{"compound": "NbFePd6", "space_group": "P4/mmm", "method": "r2SCAN", "PDOS(EF) of niobium 4d orbitals per eV per atom of Nb": 0.37, "PDOS(EF) of iron 3d orbitals per eV per atom of Fe": 1.35, "PDOS(EF) of palladium 4d orbitals per eV per atom of Pd": 0.091}
{"compound": "ordered In0.75Al0.25P", "space_group": "P-43m", "method": "r2SCAN", "C11 [GPa]": 107, "C12 [GPa]": 57.1, "C44 [GPa]": 49.9}
{"compound": "stannite Cu2ZnSiTe4", "space_group": "I-42m", "system": "gap: own, wavelength: 589, thickness: 500", "method": "r2SCAN with independent particles and r2SCANh's gap, at long wavelengths", "static refractive index in the independent-particle approximation": 3.125, "zero-frequency birefringence at the independent-particle level": 0.122}
{"compound": "SrLaAl3O7", "space_group": "Cmm2", "system": "absolute temperature 600 K", "method": "r2SCAN", "κL ∥ a (within one 100 nm grain) [W m-1 K-1]": 1.9, "grain-interior phonon thermal conductivity parallel to b at 100 nm grain size [W m-1 K-1]": 2.0, "lattice contribution to the thermal conductivity along c within one grain of size 100 nm [W m-1 K-1]": 1.4}
{"compound": "quartz-type GaPO4", "method": "r2SCAN", "B/G": 1.42, "speed of sound (longitudinal) [km s⁻¹]": 4.77, "shear sound velocity [km s⁻¹]": 2.87, "average sound velocity [km s⁻¹]": 3.18, "T_Debye [K]": 404, "κL,min [W m-1 K-1]": 1.1}
{"compound": "Ni5AlP", "space_group": "P4/mmm", "method": "r2SCAN", "remark": "metallic, and in good metals electrons carry most of the heat", "B/G": 1.99, "speed of sound (longitudinal) [km s⁻¹]": 6.80, "shear sound velocity [km s⁻¹]": 3.73, "average sound velocity [km s⁻¹]": 4.16, "T_Debye [K]": 554, "κL,min [W m-1 K-1]": 1.6}
{"compound": "C5H5Ag2Cl2NS", "space_group": "P2_1/c", "method": "r2SCAN+rVV10", "magnitude of CQ(S) [MHz]": 27.5, "highest NQR transition frequency for S [MHz]": 14.0}
{"compound": "Sr2InNpS6", "space_group": "P2_1/c", "system": "237Np Mössbauer spectrum", "method": "r2SCAN+rVV10", "Np isomer shift relative to NpAl2 [mm/s]": -21}
{"compound": "bixbyite In2O3", "system": "In-site vacancy next to a Sn-for-In substitution (VIn–SnIn)", "method": "HSE06", "remark": "the host may rearrange around Sn_In–v_In(+1)", "pairing energy for Fermi energy at mid-gap (positive means attraction) [eV]": 0.43}
{"compound": "C4H9N5", "space_group": "C2/c", "system": "-0.5% biaxial strain in the (001) plane", "method": "optB88-vdW", "CBM effective mass [mₑ]": 5.93}
{"compound": "La2ScAlS6", "space_group": "P2_1/c", "method": "r2SCAN", "density of states effective mass for electrons [mₑ]": 1.9, "effective DOS Nc (T = 300 K) [cm⁻³]": 6.5e+19, "E_CB2 − E_CB1 [eV]": 0.00, "valence-band hole effective mass [mₑ]": 0.75, "mh* (DOS) [mₑ]": 0.83, "Nv at 300 K [cm⁻³]": 1.9e+19}
{"compound": "BaPd5Ga2", "space_group": "Immm", "method": "r2SCAN", "lightness in the CIE L*a*b* color space": 80, "a* value": 2, "CIE b*": -2, "C* value in CIELAB color space": 3}
{"compound": "SrMn2F6", "space_group": "P-31m", "method": "r2SCAN+U", "Nv at 300 K [cm⁻³]": 6e+20, "energy offset ΔE to the next same-spin valence band [eV]": 0.00}
{"compound": "Ca4BiPO", "space_group": "I4mm", "method": "r2SCAN", "cell volume per atom [Å³/atom]": 24}
{"compound": "Tl2Au2P2Se6(100) surface", "space_group": "C2/m", "system": "Se termination above Tl, from the bulk band edges", "method": "HSE06", "surface electron affinity (EA) [eV]": 3.9}
{"compound": "NiAl7", "space_group": "C2/m", "method": "PET-OMat-S (machine-learned potential)", "minimum optical phonon frequency ω_min at the Γ point (imaginary modes negative) [1/cm]": 64.90}
{"compound": "Mg4Te3Se", "space_group": "R3m", "system": "electrons", "method": "r2SCAN with spin–orbit coupling", "Seebeck coefficient S at T = 600 K and doping concentration 1e+18 cm⁻³ [μV K⁻¹]": -401, "Seebeck coefficient S at T = 600 K and doping concentration 1e+19 cm⁻³ [μV K⁻¹]": -211, "Seebeck coefficient S at T = 600 K and doping concentration 1e+20 cm⁻³ [μV K⁻¹]": -75}
{"compound": "LaYIrO6", "space_group": "P-31c", "method": "r2SCAN", "electron effective mass in the ab plane [mₑ]": 1.5, "electron effective mass along the c axis [mₑ]": 1.5}
{"compound": "ordered AgIn0.5Ga0.5S2", "space_group": "I-4", "system": "Mg-for-Ga substitution (MgGa), growth conditions giving the lowest defect formation energy", "method": "r2SCAN with HSE06 band edges", "defect formation energy with EF halfway between the VBM and CBM [eV]": 0.42}
{"compound": "ScIn2(010) surface", "space_group": "Cmmm", "method": "r2SCAN", "remark": "on (010), N next to Sc, H to In and Sc", "r2SCAN NH3(g) dissociative chemisorption barrier [eV]": 0.28, "energy barrier for NH3 dissociation from the molecularly adsorbed state (r²SCAN) [eV]": 1.39, "r2SCAN TS energy for NH3 dissociation relative to the gas-phase molecule and clean surface [eV]": 0.278}
{"compound": "FeNiPd6", "space_group": "P4/mmm", "method": "r2SCAN", "net magnetization [μB/atom]": 0.8}
{"compound": "Pt2CuAg5", "space_group": "I4/mmm", "method": "PET-OMAD-S (machine-learned potential)", "cell volume per atom [Å³/atom]": 16}
{"compound": "Cd5HgSe6", "space_group": "Cm", "system": "As-for-Se substitution (AsSe) (site 4 of 6), site fraction 1/18", "method": "r2SCAN", "remark": "doubtful", "total spin magnetic moment of the cell [Bohr magnetons]": 0.499, "largest local spin magnetic moment μ_spin [Bohr magnetons]": 0.147}
{"compound": "TiAg2Al", "space_group": "P4/mmm", "method": "r2SCAN", "net magnetization [μB/atom]": 0.3}